Simulation summary

According to vdW-DF2, TlCsO (P-1, No. 2) has a volume of the conventional unit cell of 190.4 Å³, a number of atoms in the cell of 6 and a volume per atom of 31.74 Å³.
According to DFT-r2SCAN, W3Ca2Rb2O12 (P212121, No. 19) has a volume of the conventional unit cell of 1404 Å³, a number of atoms in the cell of 76 and a volume per atom of 18.48 Å³.
According to DFT-r2SCAN, ZnHf2 (I4/mmm, No. 139) has a volume of the conventional unit cell (Z = 2) of 117.1 Å³.
According to HSE12, Rh3Nb (Pm-3m, No. 221) has a volume of the conventional unit cell (4 atoms) of 56.55 Å³.
At the PBE+U level, Cr4Mn7MgO16 (C2, No. 5) shows a volume of the conventional unit cell of 636.7 Å³, a number of atoms in the cell of 56 and a volume per atom of 11.37 Å³.
According to PET-OMAD-S (machine-learned potential), Zn2Hg2MgS5 (C2221, No. 20) has a volume of the conventional unit cell of 886.7 Å³ and a number of formula units Z of 4.
According to r2SCAN+rVV10, C18H10CuN4O4 (P-1, No. 2) has a volume of the conventional unit cell of 728.2 Å³ and a number of atoms in the cell of 74.
At the BEEF-vdW level, ordered HfTe2.5Se0.5 (Pm, No. 6) shows a volume of the conventional unit cell of 239.6 Å³ and a number of atoms in the cell of 8.
At the PBE0 level, aluminum metaborate (P63/m, No. 176) shows a volume of the conventional unit cell (20 atoms) of 213.8 Å³ and a volume per atom of 10.69 Å³.
According to PBE+D3(BJ), tetradymite-type Sb2SeTe2 (R-3m, No. 166) has a volume of the conventional unit cell (hexagonal axes, Z = 3) of 444.7 Å³ and a volume per atom of 29.65 Å³.
At the DFT-r2SCAN level, Ca3AlGa2Si2NbO14 (C2, No. 5) shows a volume of the conventional unit cell of 558.9 Å³, a number of formula units Z of 2 and a volume per atom of 12.15 Å³.
According to r2SCANh, Hg3Mg3Se4Te2 (P3m1, No. 156) has a volume of the conventional unit cell of 357.1 Å³ and a number of atoms in the cell of 12.
At the optB86b-vdW level, MgRb2SbI (P4/nmm, No. 129) shows a volume of the conventional unit cell (10 atoms) of 392.5 Å³.
At the DFT-r2SCAN level, InBa2O3F (P4/nmm, No. 129) shows a volume of the conventional unit cell (Z = 2) of 243.3 Å³.
According to DFT-r2SCAN, SrPdSi (P213) has a volume of the conventional unit cell (Z = 4) of 278.0 Å³.
At the DFT-PBEsol level, Pd2SrGeP (I4mm, No. 107) shows a volume of the conventional unit cell of 182.4 Å³, a number of formula units Z of 2 and a volume per atom of 18.24 Å³.